In2Ca2S5 (P-3m1), freestanding sheet, 2-layer slab by PET-OMAD-S+D3(BJ) (machine-learned potential) → cleavage energy 0.44 J/m²
KSeO2F (P21/m), +1.6% strain along [100], no Poisson relaxation by DFT-HSE06 → calculated smallest direct gap 5.237 eV, energy relative to the unstrained cell 0.588 meV/atom, uniaxial stress, positive in tension 0.575 GPa
SrCuPuSe3 (Cmcm) by r2SCAN+rVV10 → energy above hull 0.0 meV/atom, cohesive energy 4.65 eV/atom, density 7.03 g/cm³, formation energy with spin-orbit coupling -1.645 eV/atom
TaTi2Sb (Ama2) by DFT-r2SCAN → plasma frequency 2.82 eV, rms Fermi velocity 2.55 ×10⁵ m/s, resistivity times mean free path 17.2 ×10⁻¹⁶ Ω m², lowest plasma frequency 2.74 eV, highest plasma frequency 2.88 eV, resistivity times mean free path along best axis 16.6 ×10⁻¹⁶ Ω m²
Zr2Co (I4/mcm) by DFT-r2SCAN (remark: without LO-TO splitting) → top optical phonon 213 cm⁻¹
phase III KNO3, electron carriers by HSE06+SOC → Seebeck coefficient at 300 K (doping 1e+18 per cm³) -635 μV/K, Seebeck coefficient at 300 K (doping 1e+19 per cm³) -437 μV/K, Seebeck coefficient at 300 K (doping 1e+20 per cm³) -243 μV/K, Seebeck coefficient at 300 K (doping 1e+21 per cm³) -84 μV/K
Zn2CdRb2S4 (C2/m) by r2SCAN+rVV10 shifted to the HSE06 gap → refractive index at long wavelengths 2.17, electronic permittivity 4.69, refractive index at 589 nm 2.25, birefringence at long wavelengths 0.070, birefringence at 589 nm 0.084, Abbe number 18
PdTe2 (P-3m1), isolated Cu impurity by r2SCAN+rVV10 (remark: it replaces Pd) → heat of solution at saturation 0.13 eV, change of volume -5.2 Å³ per solute atom
HgAgSBr (Pmma) by r2SCAN+SOC → undoped Seebeck coefficient (a, 900 K) -809 μV/K, undoped Seebeck coefficient (b, 900 K) -532 μV/K, undoped Seebeck coefficient (c, 900 K) -827 μV/K
(110)-oriented CrMo4V4 surface (I4/mmm), 19.2 Å slab by DFT-r2SCAN → density of states within about 0.2 eV of the Fermi level 0.718 states/eV per atom
ZnAu2Ni (Fm-3m) by DFT-r2SCAN → energy of formation -0.09 eV per atom
Mo2RuB2 (Pnnm), dilute Ga solute by DFT-r2SCAN (remark: it replaces Ru) → heat of solution at saturation 1.74 eV, change of volume 0.7 Å³ per solute atom
omega-phase Ti, applied [11-20]–[1-100] shear of +3.6% by rVV10 → calculated band gap 0.00 eV [observed: unstrained Ti (hexagonal): band gap = 0 eV (a metal, no gap)]
LiBr·H2O (Pmma) by r2SCAN+rVV10 shifted to the HSE06 gap → refractive index at 589 nm (along a) 1.67, refractive index at 589 nm (along b) 1.73, refractive index at 589 nm (along c) 1.75
AgRh2 (P-3m1) by DFT-r2SCAN → density of states within about 0.2 eV of the Fermi level 1.118 states/eV per atom, mean Fermi velocity 3.792 10⁵ m/s
TaAs2 (C2/m), ε_biax = +1% in the (001) plane by MS-B86bl → volume 18.1 Å³ per atom